[HSE06 hybrid DFT] RbMgCl3 (P63/mmc), (10-11) surface, ending in RbCl2 (out of RbCl3) over RbCl, from the bulk band edges: surface electron affinity = 1.0 eV
[HSE06 hybrid DFT] perovskite sodium magnesium trifluoride (Pnma), (100) facet, outermost layer 2 F, subsurface Na, from the bulk band edges: surface electron affinity = 1.1 eV
[HSE06 hybrid DFT] AgInTeS (I212121), (101) surface, ending in Te over In, from the bulk band edges: surface electron affinity = 4.6 eV
[DFT-LDA] BiSbSe3 (Pmn2_1), 2D sheet, 2-layer-thick film: surface electron affinity = 4.8 eV
[HSE06 hybrid DFT] CaSi2B2O8 (P-1), (100) surface, ending in O over SiO, from the bulk band edges: surface electron affinity = 0.9 eV
[r2SCAN meta-GGA] KNH2SO3 (potassium amidosulfate) (Pbcm), (100) facet, outermost layer O, subsurface S, from the bulk band edges: surface electron affinity = 2.2 eV
[r2SCAN meta-GGA] ScTlGeBr6 (P312), (11-20) facet, 7.0 Å thick film: surface electron affinity = 3.7 eV
[HSE06 hybrid DFT] HgZnTe2 (Pmc2_1), (100) facet, outermost layer HgTe, subsurface ZnTe, from the bulk band edges: surface electron affinity = 4.2 eV
[WC] MgCd2Se2Te (P3m1), (11-20) facet, 6.6 Å thick film: surface electron affinity = 3.7 eV
[HSE06 hybrid DFT] GaO (gallium(II) oxide) (Imm2), (010) facet, outermost layer Ga, subsurface 2 O, from the bulk band edges: surface electron affinity = 3.8 eV
[HSE06 hybrid DFT] TlErS2 (R-3m), (10-14) facet, outermost layer S, subsurface TlEr, from the bulk band edges (remark: 4f levels left out): surface electron affinity = 2.6 eV
[HSE06 hybrid DFT] Sr2CaTeO6 (P21/c), (001) surface, ending in O over 2 Sr, from the bulk band edges: surface electron affinity = 0.3 eV